DFT results

DFT-PBE predicts that Zr2CrAg3 (Cm) has a theoretical energy gap of 0.00 eV. DFT-PBEsol gives CrTa2B6 (P6/mmm) a V/N of 8.6 A^3/atom.